First-principles data

- SrGe2O3S2 in P2_1/c, no. 14: r2SCAN shifted to the HSE06 gap refractive index at 589 nm for light polarized along b 1.94, refractive index at 589 nm at 7° to the c axis 1.94, refractive index at 589 nm for light polarized almost perpendicular to the bc plane 2.12
- Bi6ZnO4(AsO4)4 in P1: r2SCAN shifted to the HSE06 gap+SOC index of refraction at 25° to the b-axis for a wavelength of 589 nm 2.16, refractive index at 589 nm for light polarized at 61° to a 2.19, refractive index at 589 nm at 27° to the c axis 2.21
- TlSrAlF6 in Imma: r2SCAN shifted to the HSE06 gap refractive index along the a axis at 589 nm 1.57, refractive index at 589 nm for light polarized along b 1.56, refractive index along the c axis at 589 nm 1.57
- In4(P2S6)3 in P2_1/c, no. 14: r2SCAN+rVV10 shifted to the HSE06 gap RI (589 nm, ⊥ bc plane) 2.40, refractive index at 589 nm for light polarized along b 2.74, refractive index along the c axis at 589 nm 2.74
- YAgTe2 in P2_1/c, no. 14: r2SCAN+rVV10 shifted to the HSE06 gap refractive index at 589 nm for light polarized at 29° to a 3.59, refractive index at 589 nm at 27° to the c axis 3.81, refractive index at 589 nm for light polarized along b 4.05
- Na4IrSbO6 in C2, no. 5: r2SCAN shifted to the HSE06 gap refractive index n for 589 nm light polarised normal to (001) 1.88, refractive index at 589 nm for light polarized along b 2.06, refractive index along the a axis at 589 nm 2.07
- Na2LiIrBr6 in R3, no. 146: r2SCAN+rVV10 shifted to the HSE06 gap ordinary refractive index at 589 nm 1.98, refractive index along the c axis at 589 nm 1.95
- BaSc2Se4 in Cmcm, no. 63: r2SCAN+rVV10 shifted to the HSE06 gap refractive index along the a axis at 589 nm 3.08, refractive index at 589 nm for light polarized along b 2.96, refractive index along the c axis at 589 nm 3.10